Task: estimate the optB86b-vdW result for Br₂Cl₆KNb (#2) (no spin).
Answer: E_f -1.32 eV/atom

Q: What does at 0 K, r2SCAN give for CsH₄O₅Ta (#44)?
A: The largest clamped electro-optic coefficient is 13.79 pm/V, the clamped n³r along the optimal direction is 87.4 pm/V and the max. n³r^S/ε (ε parallel to the field) is 8.40 pm/V.